Calculated properties

| crystal | space group | method | remark | energy of formation [eV per atom] |
|---|---|---|---|---|
| Sr2PdPtGe6 | Amm2, No. 38 | optB88-vdW | doubtful: it includes the strain energy of another functional's geometry | -0.56 |